DFT results

TaW (P21/m, no. 11) / PBEsol / electron-phonon coupling constant λ: 0.385 / electrons' mean free path at 300 K: 10.78 nm
PdGe2 (Pnnm, no. 58) / r2SCAN / electron-phonon coupling constant λ: 0.469 / electrons' mean free path at 300 K: 7.347 nm
NiGe2 (Fm-3m, no. 225) / r2SCAN / electron-phonon coupling constant λ: 0.404 / electrons' mean free path at 300 K: 9.482 nm
TaNb6In (Pm-3, no. 200) / r2SCAN / electron-phonon coupling constant λ: 0.476 / electrons' mean free path at 300 K: 2.824 nm
PtRu3 (Pm-3m, no. 221), same cell size and shape as PtCu3 / PBEsol / electron-phonon coupling constant λ: 0.418 / electrons' mean free path at 300 K: 9.092 nm
Zr3Ag (Pm-3n, no. 223) / PBEsol / electron-phonon coupling constant λ: 0.890 / electrons' mean free path at 300 K: 2.054 nm
In2GaTe2Se (P-3m1), +3% biaxial strain in the (11-20) plane / PBEsol / electron-phonon coupling constant λ: 0.985 / electrons' mean free path at 300 K: 3.781 nm
SrInZn2Ga (Imm2, no. 44) / r2SCAN / electron-phonon coupling constant λ: 0.419 / electrons' mean free path at 300 K: 9.790 nm